GaAlP2 (space group R3m) | mBEEF | unit-cell volume (hexagonal axes): 245.0 Å³ | number of atoms in the cell: 12
In4SnTe5 (space group I4/mmm) | DFT-r2SCAN | cell volume V: 614.1 Å³ | number of atoms in the cell: 20
tetragonal CsKCuBrCl6 (space group P42/mmc, tetragonal) | DFT-PBEsol | unit-cell volume (Z = 2): 567.7 Å³
monoclinic CuPdSe (space group C2/m, monoclinic) | DFT-r2SCAN | conventional cell volume (12 atoms): 198.6 Å³
monoclinic Nb2PtTe6 (space group C2/m, monoclinic) | optB86b-vdW | cell volume V (Z = 2): 472.9 Å³
cubic Ru2MnGe (space group Fm-3m, cubic) | DFT-r2SCAN | volume of the conventional unit cell: 213.0 Å³ | number of formula units Z: 4 | volume per atom: 13.31 Å³
rhombohedral MgHfZn2 (space group R3m, rhombohedral) | DFT-r2SCAN | unit cell volume (hexagonal axes): 1064 Å³ | number of formula units Z: 15 | volume per atom: 17.73 Å³
monoclinic BaBiO3 (space group C2/m, monoclinic) | revTPSS | conventional cell volume (Z = 4): 333.9 Å³